Calculated properties

crystal & symmetry & method & mean electron effective mass [electron masses] \\
\hline
triclinic Na2AgCaF6 & P1 & DFT (r2SCAN) & 15.00 \\
monoclinic NaLi2Np3Se6 & C2/m & DFT (r2SCAN) & 0.46 \\
triclinic PdTeIBr & P-1 & r2SCAN+rVV10 & 0.48 \\
trigonal Ga2B6N5P3 & P3m1 & GFN1-xTB (tight binding) & 0.59 \\